Calculated properties

Ti2ZrTe4 (C2/m) | DFT (PBEsol) | unit cell volume 340.7 Å³ | number of atoms in the cell 14 | volume per atom 24.34 Å³
Zn6VNb (P4/mmm) | SevenNet-0 (machine-learned potential) | unit cell volume (Z = 1) 118.9 Å³